Simulation summary

compound	space group	functional	highest polar longitudinal optical phonon frequency [cm-1]
Y2ScInS6	R3	DFT-r2SCAN	363
Sc3RhS6	R-3	DFT-r2SCAN	375
Pb4TiO6	Cc	DFT-r2SCAN	767
Cs2SrP2O7	C2/c	DFT-r2SCAN	1185
chalcopyrite ZnGeAs2	-	DFT-r2SCAN	283
Ba(OH)2·H2O	Pmc21	r2SCAN and r2SCAN+rVV10	3761
CoSn2O5	Cmcm	r2SCAN+U and PBEsol+U	734
LaMgAl11O19	P63mc	DFT-r2SCAN	887